Calculated properties

| formula | space group | functional | result |
|---|---|---|---|
| trigonal MoVS₂Se₂ | P3m1 | PBE+D3(BJ) | cell volume V 217.2 Å³; number of atoms in the cell 12 |
| GeSc2SeS3 | Imm2 | GGA-PBE | volume of the conventional unit cell (Z = 2) 305.0 Å³ |
| monoclinic tricalcium tungstate (Ca₃WO₆) | P2₁/c | vdW-DF2 | conventional cell volume 272.0 Å³; number of formula units Z 2 |
| tetragonal Na₂CdSiSe₄ | P-42₁m | r2SCAN meta-GGA | unit-cell volume (16 atoms) 453.0 Å³ |
| tetragonal TiNbN₂ | I4₁/amd | GGA-PBEsol | conventional cell volume 158.6 Å³; number of formula units Z 4; volume per atom 9.915 Å³ |
| monoclinic K₂NaBAs₂ | C2/m | r2SCAN+rVV10 | unit-cell volume 684.5 Å³; number of formula units Z 4 |
| trigonal RuNi | P-3m1 | PET-OMat-S (machine-learned potential) | volume of the unit cell 50.05 Å³; number of formula units Z 2 |
| orthorhombic CaPt₃O₆ | Cmmm | r2SCAN meta-GGA | volume of the conventional unit cell 237.6 Å³; number of atoms in the cell 20 |
| tetragonal Re₃BeAlSi₄ | P4/nmm | r2SCAN meta-GGA | cell volume (18 atoms) 228.8 Å³ |
| orthorhombic LaMg₅Rh₂ | Immm | r2SCAN meta-GGA | cell volume V 338.6 Å³; number of formula units Z 2 |
| triclinic GeSiH₆Br₂ | P-1 | r2SCAN+D4 | unit cell volume 348.4 Å³; number of formula units Z 2 |
| RbCa2H5 | I4/mcm | r2SCAN meta-GGA | unit cell volume (Z = 4) 542.4 Å³ |
| triclinic Pt₅Sn | P-1 | HSEsol | unit cell volume (6 atoms) 92.93 Å³ |
| monoclinic HgSbAs | C2/m | r2SCAN+rVV10 | unit cell volume 321.6 Å³; number of formula units Z 4 |
| triclinic Sm₄Fe₃TiO₁₂ | P-1 | r2SCAN+U | unit-cell volume (Z = 1) 236.4 Å³ |
| In2UI8 | C2/m | r2SCAN+rVV10 | conventional cell volume (22 atoms) 1032 Å³ |